Simulation summary

Mo$_5$Pt$_4$(110) surface in I4/mmm, no. 139, 5.9 Å thin film by DFT-HSE06 (remark: doubtful: it includes the strain energy of another functional's geometry) → surface formation energy 2.19 J m-2
double perovskite La$_2$NiTiO$_6$ by r²SCAN+U → hydrostatic pressure coefficient of the energy gap -6.0 meV/GPa, theoretical band gap volume deformation potential 1.00 eV, theoretical derivative of the smallest direct gap with respect to ln V 1.10 eV, normalized volume derivative of the magnetic moment, (V/M)(dM/dV) 0.02, bulk modulus of elasticity 167 GPa
CaNi9Si3 in C2/m by DFT-r2SCAN → density of states at the Fermi level 0.53 per eV per atom
CsRbLa2O4 in P-6m2, -1.5% biaxial strain in the (0001) plane by r²SCAN+D3(BJ) (remark: without LO-TO splitting) → highest-frequency Γ mode without LO–TO splitting 453 1/cm
samarium metaborate in C2/c, no. 15, temperature: 600 K by DFT-r2SCAN → single-grain lattice thermal conductivity κ$_l$ (a axis, 100 nm grain) 3.9 W/(m·K), phonon thermal conductivity in the b direction inside one 100 nm grain 1.6 W/(m·K), κ$_L$ along c in a single 100 nm grain 1.6 W/(m·K)
Ca$_2$InGa$_2$ in C2/m, no. 12 by DFT-r2SCAN → ε′(633 nm) -0.35, imaginary part of the dielectric constant at a wavelength of 633 nm 22
SnGe4C in Cm, (010) surface, 5.7 Å film by DFT-r2SCAN → work function φ 4.88 eV
Li$_3$SbSe$_3$ in R3c, no. 161 by DFT-r2SCAN → lithium electric field gradient (V$_{zz}$) -0.065 ×10²¹ V/m², Li quadrupolar asymmetry parameter η$_Q$ 0.91, unsigned quadrupole coupling constant (QCC) of Li 0.063 MHz, highest NQR transition frequency for Li 0.036 MHz, antimony electric field gradient (V$_{zz}$) -22.9 ×10²¹ V/m², Sb quadrupolar asymmetry parameter η$_Q$ 0.00
C10H10CuN6O6 in P-1 by r²SCAN+rVV10 → minimum C–H interatomic distance 1.08 Å, minimum O–N interatomic distance 1.22 Å, minimum C–N interatomic distance 1.33 Å, minimum Cu–N interatomic distance 1.99 Å
Bi3Se2S2 in C2/m, (110) surface, ending in Se over Bi by r²SCAN+rVV10 → isotropic surface stress f (tensile positive) -0.2 N/m
TiIn$_2$(112) surface in I4$_1$/amd, no. 141 by DFT-r2SCAN → work function φ 4.16 eV
AlP0.754As0.246 in F-43m, random alloy by DFT-r2SCAN → atomic volume 21.1 Å3/atom
TiCrC$_2$ in R$\bar{3}$m, no. 166 by DFT-r2SCAN → theoretical density 5.45 g cm⁻³, energy relative to the most stable decomposition products 67 meV per atom, cohesion energy 6.27 eV per atom, density of states at the Fermi energy 0.49 per eV per atom
columbite-type zinc metavanadate(110) surface, terminated by O over O and V by DFT-r2SCAN → surface formation energy 0.73 J m-2
Ag$_2$GaBSe$_4$ in I$\bar{4}$, no. 82 by DFT-r2SCAN → B/G ratio 4.27, longitudinal wave speed c$_L$ 3.86 km/s, transverse sound velocity 1.63 km/s, mean acoustic wave velocity 1.84 km/s, θ$_D$ 196 K, minimal lattice thermal conductivity (k$_{min}$) 0.51 W/(m·K)
NaTbSe$_2$ in R$\bar{3}$m, no. 166, electrons by r²SCAN+SOC → thermoelectric power (TEP) at 900 K with doping of 1e+18 per cubic centimetre -672 μV/K, thermoelectric power (TEP) at 900 K with doping of 1e+19 per cubic centimetre -474 μV/K, thermoelectric power (TEP) at 900 K with doping of 1e+20 per cubic centimetre -280 μV/K, thermoelectric power (TEP) at 900 K with doping of 1e+21 per cubic centimetre -114 μV/K
stannite copper zinc germanium selenide in I$\bar{4}$2m, no. 121, Cr-for-Cu substitution, substitution level 1/8 by DFT-r2SCAN → lattice parameter a 5.601 Å, cell length c 11.29 Å, mean dopant-site bond length (CN = 4) 2.508 Å, volumetric strain based on volume per atom 1.625 %
NiTeSe in Cm by r²SCAN+rVV10 → density of states at the Fermi energy including spin-orbit interaction 0.43 per eV per atom
CaAu2Sb in Pmmm by DFT-r2SCAN → interband contribution to ε$_2$ at 3 eV 13, interband contribution to ε$_2$ at 5 eV 5.7
La$_3$Ni$_4$ in Cmcm, no. 63 by r²SCAN, intrinsic part, bands filled at 300 K → r2SCAN SHC 97 ħ/e S/cm, unconventional spin Hall conductivity (r²SCAN, spin polarisation along the spin flow) 42 ħ/e S/cm
rock salt sodium chloride by vdW-DF-cx → elastic stiffness coefficient c$_{33}$ 54.7 GPa, elastic stiffness coefficient c$_{44}$ 12.0 GPa, elastic stiffness coefficient c$_{66}$ 12.0 GPa [measured: C44 = 12.6 GPa (rock-salt, single crystal, 293 K), C66 = 12.8 GPa (single crystal)]
Hg$_4$Po$_3$Te(111) surface in Pm, no. 6 by r²SCAN+rVV10 → surface formation energy 0.21 J m-2
Ca$_6$TiO$_8$ in Fm$\bar{3}$m, no. 225, electrons by HSE06+SOC → thermoelectric power (TEP) at 600 K with doping of 1e+18 per cubic centimetre -750 μV/K, thermoelectric power (TEP) at 600 K with doping of 1e+19 per cubic centimetre -552 μV/K, thermoelectric power (TEP) at 600 K with doping of 1e+20 per cubic centimetre -356 μV/K, thermoelectric power (TEP) at 600 K with doping of 1e+21 per cubic centimetre -171 μV/K
ZrSnO$_4$ in Cmmm, no. 65, temperature: 300 K by DFT-r2SCAN → 50% quantile of the κ$_L$-weighted phonon frequency distribution for a 100 nm grain size 129 1/cm, 90% quantile of the κ$_L$-weighted phonon frequency distribution for a 100 nm grain size 281 1/cm